defect chalcopyrite manganese gallium selenide | GGA-PBEsol (remark: other calculations of this phase find no net moment) | magnetic moment: 5.00 μB/formula unit
DyCuO3 (Pnma) | r2SCAN+U+rVV10 (remark: 4f moments left out) | total magnetic moment per formula unit: 0.00 μ_B
orthorhombic GdFeGe2O7 (No. 67) | PBE+U (remark: another spin order may be lower) | total magnetic moment: 12.00 μB per formula unit
tetragonal FePt2Ni9 (No. 123) | GGA-PBE | total magnetic moment per formula unit: 9.19 μB
monoclinic K2C3O7 (No. 4) | r2SCAN meta-GGA | net magnetic moment: 0.00 μB/formula unit
rhombohedral nitric acid monohydrate (No. 146) | r2SCAN+D3 | total magnetic moment per formula unit: 0.00 μ_B
La5Ga2Te2 (Cmce) | r2SCAN+rVV10 | net magnetic moment: 2.96 μB per formula unit
Ni2Po2I (R-3m) | r2SCAN meta-GGA | total magnetic moment: 0.00 μB/formula unit
Cr3BTeO9 (P63) | PBE+U (remark: another spin order may be lower) | total magnetic moment per formula unit: 9.00 μB
orthorhombic La2Fe3C6 (No. 65) | GGA-PBE (remark: another spin order may be lower) | total spin moment: 2.10 μB/formula unit
HfZrVN3 (P-3m1) | GGA-PBEsol (remark: another spin order may be lower) | total spin moment: 0.67 μB/formula unit
monoclinic BaCoCrF7 (No. 15) | r2SCAN meta-GGA | total magnetic moment per formula unit: 0.00 μ_B